First-principles data

Crystal & Space group & System & Method & Remark & Result & experimental value \\
\hline
BiN2F5 & Immm & holes & r2SCAN with spin–orbit coupling & The holes are so heavy that they may hop rather than move in bands, which the calculation assumes & highest power factor over relaxation time (300 K) 14 ×10¹⁰ W/(m K² s); highest power factor over relaxation time (600 K) 11 ×10¹⁰ W/(m K² s); highest power factor over relaxation time (900 K) 9.8 ×10¹⁰ W/(m K² s) & - \\
Ca3Rh2Ga4 & C2/m & - & DFT-r2SCAN & - & field gradient Vzz (Rh) -2.49 ×10²¹ V/m²; field gradient's asymmetry (Rh) 0.83 & - \\
AgZn3InS5 & P1, No. 1 & - & DFT-HSE06 & - & electronic permittivity 5.40; refractive index 2.32; birefringence 0.021; reflectance below the gap 0.159; electronic polarisability 30.4 Å³ per formula unit & AgZn3InS5 (hexagonal): refractive index 2.5 (at 532 nm, along c) \\
Fe3Zn & Pm-3m & - & DFT-r2SCAN & - & magnetisation 1.88 T; spin polarisation at Fermi level -75 % & - \\
BaPd2Sb & Pmmn & - & r2SCAN+rVV10 & - & computed band gap 0.00 eV & - \\
LiBaMgInTe3 & R3m, No. 160 & - & at 0 K, r2SCAN+rVV10 & - & largest clamped Pockels coefficient r 2.40 pm/V; largest clamped n³r 40.6 pm/V; clamped n³r over the permittivity along the field in the best direction 3.37 pm/V & - \\
SrCa4O5 & C2/m & - & DFT-HSE06 & - & computed least direct gap 5.48 eV; computed band gap with spin-orbit coupling 5.15 eV; density 3.76 g/cm³; energy above competing phases 19 meV/atom & - \\
Lu3HfTe4 & Pm-3m, No. 221 & - & r2SCAN+rVV10 & - & largest atomic moment 0.71 μB; magnetisation 0.00 T; size of the spin polarisation at Fermi level 0.00 %; lead of parallel spins over the best other order -49 meV per magnetic atom & - \\